DFT results

PET-MAD-S 1.6 (machine-learned potential) run on K2Na4BiAs [Pmm2, no. 25] finished: B0 = 14 GPa
r²SCAN run on Co2GeS4 [Fd-3m, no. 227] finished: Co-3d N(EF) per eV per Co atom = 0.62, Ge-4s N(EF) per eV per Ge atom = 0.063, Ge-4p N(EF) per eV per Ge atom = 0.11, S-3p N(EF) per eV per S atom = 0.24